## tetragonal Y2Au2In in P4/mbm, No. 127
r²SCAN results
volume of the conventional unit cell (Z = 2): 234.0 Å³

## rhombohedral Hf2Fe3Sb2 in R3m, No. 160
GGA-PBE results
unit cell volume (hexagonal axes): 345.9 Å³
number of formula units Z: 3

## tetragonal Mg2ScIn in P4/mmm, No. 123
PET-OMAD-S (machine-learned potential) results
unit cell volume: 86.00 Å³
number of atoms in the cell: 4

## AgTlMnTe2 in F222
SevenNet-l3i5 (machine-learned potential) results
volume of the conventional unit cell (Z = 4): 597.0 Å³

## cubic Mg3Ga in Pm-3m, No. 221
r²SCAN results
unit-cell volume (Z = 1): 79.84 Å³

## cubic AuIn2 in Fm-3m, No. 225
r²SCAN results
volume of the conventional unit cell (Z = 4): 283.5 Å³

## tetragonal MgCu2GeSe4 in I-42m, No. 121
r²SCAN results
unit cell volume: 361.8 Å³
number of atoms in the cell: 16

## monoclinic CoF4 (cobalt tetrafluoride) in P2/c, No. 13
r2SCAN+U results
conventional cell volume: 241.0 Å³
number of atoms in the cell: 20

## tetragonal Cu2CaGeSe4 in I-42m, No. 121
B3PW91 results
volume of the conventional unit cell (Z = 2): 393.0 Å³

## TiRhZn6 in P-6m2
r²SCAN results
volume of the conventional unit cell: 111.6 Å³
number of formula units Z: 1

## monoclinic HgTaO3 in C2/m, No. 12
HSE results
conventional cell volume (Z = 4): 358.8 Å³
volume per atom: 17.94 Å³

## Mn2CoNiP2 in Pmn21
GGA-PBEsol results
conventional cell volume (12 atoms): 130.5 Å³